Calculated properties

Compound, Symmetry, Theory, Remark, Result
Ba4Pt3Ga, Pmm2, r2SCAN, -, states at the Fermi level per eV per atom of its element (Ba 5d) 0.46; states at the Fermi level per eV per atom of its element (Pt 5d) 0.12; states at the Fermi level per eV per atom of its element (Ga 4s) 0.024; states at the Fermi level per eV per atom of its element (Ga 4p) 0.89
TiZn2Ga, P4/mmm, vdW-DF2, -, lowest optical phonon at the zone centre (negative if imaginary) 108.9 cm⁻¹
HfNiSi, Pnma, HSE06 + SOC, -, "undoped conductivity over relaxation time (c, 300 K) 24 ×10¹⁸ per Ω m s; undoped conductivity over relaxation time (c, 600 K) 25 ×10¹⁸ per Ω m s; undoped conductivity over relaxation time (c, 900 K) 30 ×10¹⁸ per Ω m s"
CdGdNiGe2, F222, PBEsol, -, lattice constant a 5.778 Å; lattice constant b 5.788 Å; lattice constant c 10.83 Å; density 8.689 g/cm³; mean distance to the nearest neighbour 2.610 Å; mean distance from Ni to its 4 nearest neighbours 2.532 Å
Dy(H2PO2)3, C2/m, r2SCAN+rVV10, -, formation energy -1.61 eV per atom
Rb2Ni3S4, Fmmm, HSE06, -, electronic permittivity 5.03; refractive index 2.24; birefringence 0.434; reflectance below the gap 0.147; electronic polarisability 27.5 Å³ per formula unit
CsGdMgS3, Cmcm, "r2SCAN+U, at the ground state's structure", -, estimated depth of Ce³⁺'s 5d level below the conduction band 0.18 eV
CoNi4Rh2Ir, P2/m, r2SCAN, -, "sizes of spin moments (with spin-orbit coupling, Co) 1.99 μB; sizes of spin moments (with spin-orbit coupling, Rh) 0.60 μB; sizes of spin moments (with spin-orbit coupling, Ir) 0.60 μB; net spin moment (with spin-orbit coupling) 7.05 μB per formula unit"
HfTiNbSn, P4mm, N12, -, formation energy -0.33 eV per atom
Sb2Te(0001)/Bi2O2Se(103) interface, -, r2SCAN+rVV10, this method failed a lab check: work of separation, work of separation 0.43 J/m²
uranium diantimonide (USb2), P4/nmm, r2SCAN+rVV10, -, plasma frequency 2.13 eV; rms Fermi velocity 3.00 ×10⁵ m/s; resistivity times mean free path 38.6 ×10⁻¹⁶ Ω m²; lowest plasma frequency 1.14 eV; highest plasma frequency 2.48 eV; resistivity times mean free path along best axis 29.6 ×10⁻¹⁶ Ω m²
Ti3Se2, I4/mmm, r2SCAN, -, plasma energy 2.9 eV; root mean square Fermi speed 0.40 ×10⁶ m/s; states of both spins at Fermi level 0.38 per eV per atom; electron phonon coupling lambda 0.25; transport electron phonon coupling 0.30; phonon energy below which half of the transport coupling lies 19 meV